Calculated properties

r²SCAN predicts that SrZn6Ga2 (space group P4/mmm) has a DOS at the Fermi level of 0.26 per eV per atom.

r²SCAN predicts that Mg3In2Bi (space group P4/mmm) has a DOS at the Fermi level of 0.39 per eV per atom.

r²SCAN gives Pt15Zn4Sn (space group P4/mmm) a DOS at the Fermi level of 0.80 per eV per atom.

r²SCAN gives Y5ZrAg4 (space group P4/mmm) a DOS at the Fermi level of 0.71 per eV per atom.

r²SCAN gives La2Rh4AuSn3 (space group P-4m2) a DOS at the Fermi level of 0.50 per eV per atom.

r²SCAN gives ScCoRuP2 (space group I-4m2) a DOS at the Fermi level of 0.41 per eV per atom.

r²SCAN predicts that MnFe (space group P-3m1) has a DOS at the Fermi level of 0.86 per eV per atom.

r²SCAN gives Mn2Pd3 (space group I4/mmm) a DOS at the Fermi level of 0.28 per eV per atom.

r²SCAN gives YSc2Ag3 (space group P4/mmm) a DOS at the Fermi level of 0.67 per eV per atom.

r²SCAN predicts that tricopper germanide (space group Pm-3m) has a DOS at the Fermi level of 0.30 per eV per atom.

r²SCAN gives AgZn2Al (space group Pmmm) a DOS at the Fermi level of 0.25 per eV per atom.

r²SCAN predicts that La6Au2S (space group P21/c) has a DOS at the Fermi level of 0.94 per eV per atom.